Calculated properties

When Ra₂Pd₂Au (Cmmm, orthorhombic) is calculated with r2SCAN, the bulk modulus B0 is 45 GPa.
We ran r2SCAN+rVV10 on C₆H₁₀N₂Na₂O₁₀S₂Zn (P2₁/c, monoclinic) and found that its bulk modulus B0 is 29 GPa.
We ran r2SCAN on Ba2SrAl2Sn2 (Immm) and found that its bulk modulus B0 is 34 GPa.
When Zn₃Zr₂TiN₆ (P31m, trigonal) is calculated with PBEsol, the bulk modulus B0 is 191 GPa.
We ran r2SCAN on GaRh₂Se₄ (Fd-3m, cubic) and found that its bulk modulus B0 is 79 GPa.
We ran r2SCAN on SrAg₂PdF₆ (P2₁/c, monoclinic) and found that its bulk modulus B0 is 49 GPa.
When La3Pt4 (R-3) is calculated with r2SCAN, the bulk modulus B0 is 98 GPa.
When RbPd4S2 (Cmmm) is calculated with r2SCAN, the bulk modulus B0 is 54 GPa.
When Hf₂Mn₃Al (R-3m, rhombohedral) is calculated with r2SCAN, the bulk modulus B0 is 97 GPa.
When NaEuMo2O8 (I-4) is calculated with r2SCAN, the bulk modulus B0 is 78 GPa.
When Li8NiTa7O24 (P1) is calculated with r2SCAN, the bulk modulus B0 is 82 GPa.
We ran PBEsol on W₄GeSi₇ (P4mm, tetragonal) and found that its bulk modulus B0 is 227 GPa.
When Li₂InAlTe₄ (I-4, tetragonal) is calculated with PBEsol, the bulk modulus B0 is 28 GPa.
We ran r2SCAN on SbO(AsO₄) (P2₁2₁2₁, orthorhombic) and found that its bulk modulus B0 is 67 GPa.
We ran r2SCAN on Ho₂NiAs₂ (P6₃/mmc, hexagonal) and found that its bulk modulus B0 is 105 GPa.
We ran MACE-MPA-0 (machine-learned potential) on Hf2SnSiO8 (Cmm2) and found that its bulk modulus B0 is 205 GPa.
We ran r2SCAN+rVV10 on Tl₂TeCl₆ (Fm-3m, cubic) and found that its bulk modulus B0 is 23 GPa.
We ran PET-OMat-S (machine-learned potential) on SrCaSn2Te4 (P2/m) and found that its bulk modulus B0 is 36 GPa.
We ran r2SCAN on stannite-type silver zinc tin sulfide and found that its bulk modulus B0 is 62 GPa.
We ran r2SCAN on Zr₂Ti₃Ge₄ (P2₁/c, monoclinic) and found that its bulk modulus B0 is 141 GPa.
When YCd₂ (P6/mmm, hexagonal) is calculated with r2SCAN, the bulk modulus B0 is 62 GPa.
We ran r2SCAN on Rb₂HgB₉Se₉ (P-1, triclinic) and found that its bulk modulus B0 is 13 GPa.
We ran r2SCAN on TaVO₃F₄ (P3m1, trigonal) and found that its bulk modulus B0 is 27 GPa.
We ran r2SCAN on NaCl-type thulium monosulfide and found that its bulk modulus B0 is 112 GPa.